First-principles data

Within DFT-HSE06, La₂Ru₂GeSi (#99) (at p = 2 GPa) is found to have a frequency of the lowest Γ-point optical mode (negative values denote imaginary frequencies) of 102.0 cm-1.
Within DFT-r2SCAN, NH₄BPO₄F (#198) is found to have a mean Bader effective charge QB of N of -1.14 e, a mean Bader effective charge QB of H of 0.51 e, a mean Bader effective charge QB of B of 2.48 e, a mean Bader effective charge QB of P of 3.89 e, a mean Bader effective charge QB of O of -1.60 e and a mean Bader effective charge QB of F of -0.87 e.
Within r2SCAN+rVV10, C₃₀H₃₀Gd₂N₂O₁₆ (#2) is found to have a site-resolved magnetic moment (Gd) of 6.89 μ_B.
Within AM05, CaY2O4 (Fd-3m) is found to have a calculated Eg (direct) of 4.315 eV.
AgTe₂F₉ (#2) was studied in r2SCAN shifted to the HSE06 gap, where its refractive index at 589 nm in a direction 23° from the a axis equals 1.63, its refractive index (589 nm, 35° from c) equals 1.65 and its n(589 nm) at 45° from the b axis equals 1.70.
Ta3Cu (Cmmm) was studied in DFT (LDA), where its frequency of the lowest Γ-point optical mode (negative values denote imaginary frequencies) equals 66.10 cm-1.
Ca2WO5 (Pnma) was studied in DFT-r2SCAN, where its EFG Vzz (W) equals -10.7 ×10²¹ V/m² and its electric field gradient asymmetry η at the tungsten nucleus equals 0.14.
BeSnN₂ (#33) was studied in r2SCAN shifted to the HSE06 gap, where its long-wavelength refractive index equals 2.38, its ε∞ equals 5.66, its n(589 nm) equals 2.50, its long-wavelength Δn equals 0.060, its birefringence Δn at 589 nm equals 0.075 and its direct absorption edge (α = 1 μm⁻¹) equals 2.62 eV.
A (101̄0)-oriented film of TaAu₅ (thickness ≈ 13 Å, indexed as {11-20} in the underlying hexagonal cell, Cu substituted for the outermost Au) was studied in DFT-HSE06, where its density of states N(E) averaged over approximately EF ± 0.2 eV equals 0.497 states/eV per atom.
A lithium interstitial in silicon carbide (#186) (growth conditions most conducive to defect formation) was studied in r2SCAN with HSE06 band edges, where its E_form at the VBM (q = +1) equals -0.13 eV and its E_form at the VBM (q = 0) equals 2.67 eV.
Within r2SCAN+rVV10, a neutral Pb vacancy (site 4 of 4) in Pb4SnSeTe4 (I4mm) (30-atom cell, from the pure elements) (remark: doubtful: it includes the strain energy of another functional's geometry) is found to have a formation enthalpy of 2.12 eV.
Within r2SCAN+rVV10, Cu₈Cd₃PdSn₄Te₈Se₈ (#44) is found to have a ρ_calc of 6.05 g cm⁻³, a decomposition energy (negative if stable) of 62 meV/atom, an atomisation energy per atom of 3.32 eV/atom and a density of states at the Fermi level of 0.27 per eV per atom.
Ba₃YNb₂O₉ (#164) was studied in DFT-r2SCAN, where its largest spin magnetic moment in an atom-centered sphere equals 0.16 μ_B.
A (103) slab of V₅GaC₂ (#71) was studied in DFT-r2SCAN, where its surface formation energy equals 2.58 J m-2.
Within DFT-r2SCAN, HfGa₁₂ (#204) is found to have an EFG Vzz (Hf) of 0.00 ×10²¹ V/m², an EFG Vzz (Ga) of -5.20 ×10²¹ V/m², an electric field gradient asymmetry η at the gallium nucleus of 0.48, an abs(CQ) for Ga of 21.5 MHz and a highest Ga NQR frequency of 11.2 MHz.
HfCrIn₅ (#123) was studied in r2SCAN+SOC, where its magnetic anisotropy energy density equals -0.27 MJ/m³ and its magnetic anisotropy energy (MAE) equals -0.26 meV per magnetic atom.
Within r2SCAN+rVV10, Pt₂SnO₆ (#12) (temperature: 300 K) is found to have a κ-weighted median phonon group velocity for transport along the most conductive direction of 3.5 km/s and a median lifetime of phonons carrying heat along the best-conducting direction of 23 ps.
Ca3Au4Si2 (C2/m) was studied in DFT-r2SCAN, where its DOS at EF with SOC equals 0.42 per eV per atom.
La3Pt7Au2 (R-3m) was studied in DFT-r2SCAN, where its bare intraband plasma frequency ħω_p equals 2.76 eV, its lowest bare plasma energy over all polarisations equals 2.58 eV, its localised surface plasmon Q factor (−ε1/ε2) for 633 nm light equals 0.04, its total solar absorptance of an opaque surface equals 41 %, its luminous transmittance of a 10 nm thick film equals 22 % and its width of the hyperbolic frequency range equals 0.00 eV.
Within DFT-r2SCAN, FeIr₄Zn₂Sn (#123) is found to have a shear modulus of elasticity of 97.7 GPa, an E-modulus of 257 GPa, a ν of 0.32, a ρ_calc of 15.5 g cm⁻³, a modulus of hydrostatic compression of 235 GPa and an AU of 0.50.
LaEuPo₂ (#123) (sheared by +1.5% between the [001] and [100] axes) was studied in PBEsol+SOC, where its net spin moment equals 1.75 μ_B/atom.
Within r2SCAN+SOC, trirutile-type magnesium bismuthate (remark: The undoped crystal's own electrons and holes change the coefficient by 10 μV/K or more up to 10¹⁹ per cm³ at 300 K, up to 10²⁰ at 600 K and up to 10²⁰ at 900 K, and the second set's often at heavier doping and lower temperature too. Those values, of which some even have their sign reversed, hang on the gap, and on giving electrons and holes the same relaxation time. r2SCAN usually makes a gap too narrow. HSE06 gives these bands a gap of 1.09 eV) is found to have a Seebeck coefficient at zero doping and T = 300 K of -220 uV/K, a Seebeck coefficient at zero doping and T = 600 K of -144 uV/K and a Seebeck coefficient at zero doping and T = 900 K of -124 uV/K.
Yb₅Ir₃ (#130) was studied in DFT-r2SCAN, where its Yb spin moment magnitude (with SOC) equals 0.29 μ_B.
Ca₈ZnCo₃Si₈O₂₈ (#81) was studied in r2SCAN+U, where its volume per atom equals 12.8 Å3/atom.